Calculated properties

r²SCAN gives hexagonal ScGaO₃ (P6₃cm) a B/G ratio of 2.15, a longitudinal sound velocity of 8.03 km/s, a shear sound velocity of 4.30 km/s, an average sound speed v_avg of 4.81 km/s, a Debye temperature θD of 646 K and a minimum lattice thermal conductivity of 1.9 W/m·K.
r²SCAN+rVV10 gives CaY2Te4 (P2/m) a B/G ratio of 1.50, a longitudinal sound velocity of 3.71 km/s, a shear sound velocity of 2.20 km/s, an average sound speed v_avg of 2.44 km/s, a Debye temperature θD of 224 K and a minimum lattice thermal conductivity of 0.43 W/m·K.
r²SCAN+rVV10 gives tetragonal La₁₀Ga₅Br₄ (I4/mcm) (remark: metallic, and in good metals electrons carry most of the heat) a B/G ratio of 2.26, a longitudinal sound velocity of 3.46 km/s, a shear sound velocity of 1.82 km/s, an average sound speed v_avg of 2.04 km/s, a Debye temperature θD of 198 K and a minimum lattice thermal conductivity of 0.42 W/m·K.
r²SCAN gives tetragonal Y₂TaRh₄Ge₃ (P-4m2) (remark: metallic, and in good metals electrons carry most of the heat) a B/G ratio of 3.82, a longitudinal sound velocity of 4.83 km/s, a shear sound velocity of 2.13 km/s, an average sound speed v_avg of 2.40 km/s, a Debye temperature θD of 273 K and a minimum lattice thermal conductivity of 0.74 W/m·K.